DFT results

Compound, Space group, System, Functional, Result
Bi2Pt2Pd, "R-3m, #166", -, HISS, softest optical mode frequency at q = 0 (negative if unstable) 74.75 cm⁻¹
Pt4Ti3, "I4/mmm, #139", -, MACE-MPA-0 (machine-learned potential), softest optical mode frequency at q = 0 (negative if unstable) 59.75 cm⁻¹
MgS2, Pa-3, -2% biaxial strain in the (001) plane, PBEsol, softest optical mode frequency at q = 0 (negative if unstable) 110.1 cm⁻¹; direction-averaged lattice contribution to the thermal conductivity at 300 K 10.37 W/m-K; average lattice thermal conductivity of the isotopically pure crystal at 300 K 10.56 W/m-K
AgAuCl4, C2/c, -1% biaxial strain in the (001) plane, PET-OMAD-S+D3(BJ) (machine-learned potential), softest optical mode frequency at q = 0 (negative if unstable) 28.62 cm⁻¹
Zn4CuBa5, "P4/mmm, #123", -, PET-MAD-S 1.6 (machine-learned potential), softest optical mode frequency at q = 0 (negative if unstable) 25.68 cm⁻¹
ordered PbS0.5Se0.5, "I4_1/amd, #141", at 1 gigapascals, r2SCAN, softest optical mode frequency at q = 0 (negative if unstable) 14.73 cm⁻¹
Rb2PdSe2, Immm, -, PBEsol, softest optical mode frequency at q = 0 (negative if unstable) 53.60 cm⁻¹; direction-averaged lattice contribution to the thermal conductivity at 300 K 1.872 W/m-K; average lattice thermal conductivity of the isotopically pure crystal at 300 K 1.893 W/m-K
BiSr3Br3, "Pm-3m, #221", -, SG4, softest optical mode frequency at q = 0 (negative if unstable) 36.23 cm⁻¹; average electronic part of the relative permittivity 5.265; mean long-wavelength refractive index 2.295; optical anisotropy Δn (ne − no) 0.000